Simulation summary

crystal; space group; method; Debye temperature from elastic wave velocities [K]
NiCo2; #62; EAM (force field); 420.1
SrKSb; #194; DFT (r2SCAN); 214.7